Simulation summary

Formula, Space group, Method, Bulk modulus B_0 [GPa]
cubic MgHf2Os, "Fm-3m, no. 225", r2SCAN, 152
monoclinic ZnGe2Sb2, "C2/m, no. 12", r2SCAN+rVV10, 56
Cs2NpF6, P-3m1, r2SCAN, 23
Sc5IrCu4, P4/mmm, r2SCAN, 108
hexagonal CaCo3SnGe, "P-6m2, no. 187", PBEsol, 125
cubic Tl2Ta2Si3O12, "P2_13, no. 198", r2SCAN, 113
monoclinic Sc3Bi2Te, "C2/m, no. 12", r2SCAN+rVV10, 67
tetragonal MnAu2, "I4/mmm, no. 139", HSE06, 116